Computed values

VSnAs2 in C2/m
functional: r2SCAN+rVV10
cell volume V: 3038 Å³
number of formula units Z: 40

L12 Pd3Lu
functional: PBEsol
volume of the unit cell: 64.98 Å³
number of formula units Z: 1

hexagonal SrPtSi in P-6m2
functional: r²SCAN
unit cell volume (Z = 1): 69.99 Å³

tetragonal Ta2Mo3 in I4/mmm
functional: r2SCAN+D3(BJ)+SOC
unit cell volume: 162.2 Å³
number of atoms in the cell: 10